monoclinic Ti5N2 in C2/c, no. 15, isolated Mo impurity by r2SCAN => heat of solution of Mo 0.66 eV, heat of solution of Mo at saturation 0.93 eV, change of volume by one atom of Mo -1.6 Å³